First-principles data

1. (010)-oriented CrB-type scandium monosilicide surface: DFT (r2SCAN) (remark: on (010), next to Sc and Si) energy of N2's fragments side by side in r2SCAN -1.96 eV
2. (121)-oriented orthorhombic Ho$_2$AlSi$_2$ surface [Immm]: DFT (r2SCAN) (remark: on (121), next to Al, Ho and Si) energy of N2's fragments side by side in r2SCAN -2.56 eV